{"formula": "MgSn(AsO4)2", "sg": "C2/m", "case": "for T = 300 K", "xc": "DFT (r2SCAN)", "median free path of the heat carriers [nm]": 34, "median group velocity of heat-carrying phonons [km/s]": 3.0, "τ_median of heat-conducting phonons [ps]": 11}
{"formula": "RuSi4P4", "sg": "P1", "case": "small electron polaron", "xc": "DFT (r2SCAN)", "remark": "no self-trapped carrier was found", "stabilisation energy of the self-trapped state [eV]": 0.00}
{"formula": "Sn2Ge2S2TeSe", "sg": "Pm", "xc": "DFT (LDA)", "volume [A^3/atom]": 23.7}
{"formula": "Sc5Sb2As", "sg": "Pnma", "xc": "DFT (r2SCAN)", "average Bader volume per Sc atom [Å³]": 13.8, "average Bader volume per Sb atom [Å³]": 37.4, "average Bader volume per As atom [Å³]": 32.3}